Computed values

* Pt overlayer on Ir/Ru(0001) (−2% applied strain, 150 °C): RPBE harmonic vibrations stretching frequency ν(M–CO) at the on-top site 494 cm⁻¹